Calculated properties

Formula & Symmetry & Functional & Result \\
\hline
tetragonal TaNbMoRh & P4mm & optB88-vdW & volume of the conventional unit cell 65.91 Å³; number of formula units Z 1 \\
monoclinic Ag$_2$CdGeTe$_3$S & Cm & HSE06 & volume of the conventional unit cell (Z = 2) 477.1 Å³ \\
rhombohedral Bi$_2$Te$_2$S & R-3m & LDA & unit cell volume (hexagonal axes, 15 atoms) 448.1 Å³ \\
LuSc3Mo4C8 & P-3m1 & r2SCAN & unit-cell volume (16 atoms) 180.6 Å³; volume per atom 11.29 Å³ \\
FeSi-type PtAl & - & r2SCAN+SOC & unit cell volume (8 atoms) 115.8 Å³ \\
orthorhombic Sc$_2$NiP & Amm2 & HSE06 & cell volume (Z = 2) 133.5 Å³ \\
PbSn4Se5 & R-3m & HISS & conventional cell volume (hexagonal axes, 30 atoms) 823.3 Å³; volume per atom 27.44 Å³ \\
orthorhombic InGaAlN$_3$ & Pmm2 & r2SCAN & cell volume V 148.0 Å³; number of atoms in the cell 12; volume per atom 12.33 Å³ \\